Computed values

* InAl4P4Sb (R3m): PBEsol (remark: without LO-TO splitting) top optical phonon 449 cm-1
* CoIr3Sb4Se4 (R3), on the lattice of CoIr3Sb4Te4: r²SCAN (remark: without LO-TO splitting) top optical phonon 215 cm-1
* AgCuAl₂S₄ (I4̄2m): r²SCAN (remark: without LO-TO splitting) top optical phonon 454 cm-1
* K₂Li₁₄Zr₃O₁₄ (Immm): r²SCAN (remark: without LO-TO splitting) top optical phonon 743 cm-1
* H₃PO₄ (P2₁/c): r²SCAN+rVV10 (remark: without LO-TO splitting) top optical phonon 3475 cm-1
* ScNaS2 (R-3m): r²SCAN (remark: without LO-TO splitting) top optical phonon 369 cm-1
* TiNH (F4̄3m), +1.5% [001]/[110] shear strain: r²SCAN (remark: without LO-TO splitting) top optical phonon 1200 cm-1
* TiCoCuAl (F-43m): EAM (force field) (remark: without LO-TO splitting) top optical phonon 256 cm-1
* KLiCdO2 (P3m1): PBEsol (remark: without LO-TO splitting) top optical phonon 498 cm-1
* BaCu₃O₄ (Cmmm): r²SCAN (remark: without LO-TO splitting) top optical phonon 593 cm-1
* Er2(SeO3)3 (P-1): r²SCAN (remark: without LO-TO splitting) top optical phonon 903 cm-1
* AsGa₂Al₂N₅ (R3m): PBEsol (remark: without LO-TO splitting) top optical phonon 708 cm-1
* L21 ScPd₂In, at the lattice parameters of TiPd₂In: HSE06 (remark: without LO-TO splitting) top optical phonon 239 cm-1
* Ba₂ZnSbN (P2₁/m): r²SCAN+rVV10 (remark: without LO-TO splitting) top optical phonon 566 cm-1
* Cd3SnSe4 (I-42m), +2% uniaxial strain along [100]: HSE06 (remark: without LO-TO splitting) top optical phonon 171 cm-1
* MgNiGeO₄ (Imma): r²SCAN+U (remark: without LO-TO splitting) top optical phonon 768 cm-1